## Ca<sub>4</sub>Ir<sub>3</sub> in I-43d, #220
r2SCAN results
remark: the magnetic order is undecided
total magnetic moment: 1.00 μB/formula unit

## Sc<sub>5</sub>GeTe<sub>5</sub> in C2/m, #12
r2SCAN+rVV10 results
total magnetic moment: 0.00 μB/formula unit

## GdLuCu<sub>2</sub>Se<sub>4</sub> in Pc, #7
r2SCAN+rVV10 results
total magnetic moment: 0.00 μB/formula unit

## Ti<sub>4</sub>VSiSb<sub>2</sub> in I4/mcm, #140
r2SCAN results
total magnetic moment: 0.00 μB/formula unit

## Li3MgAg6 in P4mm
r2SCAN results
total magnetic moment: 0.00 μB/formula unit

## LiMn6Ge6 in P6/mmm
r2SCAN results
remark: the magnetic order is undecided
total magnetic moment: 14.26 μB/formula unit

## schreibersite (Fe<sub>3</sub>P)
OFR2 results
total magnetic moment: 5.87 μB/formula unit

## Cu<sub>16</sub>ZnGa<sub>6</sub>ZrB<sub>8</sub>S<sub>32</sub> in C2, #5
r2SCANh results
total magnetic moment: 0.00 μB/formula unit